First-principles data

* CdGaAsS (R3m, No. 160), Li substituting for Cd: r2SCAN with HSE06 band edges (remark: further charges may be stable) (-/0) defect level above the top of the valence band 0.22 eV, (-/0) defect level below the bottom of the conduction band 1.17 eV
* Pt6AuSb (Fm-3m, No. 225): vdW-DF-C09 lowest q = 0 optical phonon frequency ν_opt (minus sign if imaginary) 31.91 1/cm
* Pa(SeO3)2F (C2/c): DFT-r2SCAN (remark: has imaginary modes) wavenumber of the most imaginary phonon mode -24 1/cm, largest phonon frequency in the Brillouin zone 910 1/cm, maximum ωLO(Γ) 910 1/cm
* barium trimolybdate (P21/c, No. 14): DFT-r2SCAN closest Mo–O contact distance 1.70 angstrom, closest Ba–O contact distance 2.66 angstrom
* YRh3Si7 (R-3c, No. 167): DFT-r2SCAN volume-specific absorption cross-section σ_abs/V of a small sphere in H₂O (400–700 nm) 7.6 μm²/μm³, volume-specific absorption cross-section σ_abs/V of a small sphere in H₂O (700–1350 nm) 2.6 μm²/μm³
* RbTaF3 (Pm-3m, No. 221), (001)-plane biaxial strain: -1.5%: DFT-r2SCAN lowest q = 0 optical phonon frequency ν_opt (minus sign if imaginary) 76.92 1/cm
* Hf7AlC2N2 (Pmm2, No. 25): MACE-MPA-0 (machine-learned potential) (remark: without LO-TO splitting) maximum zone-center phonon frequency (no LO-TO splitting) 562 1/cm
* MgTiN2 (I41/amd): DFT-r2SCAN magnetic moment per atom 0.00 μB per atom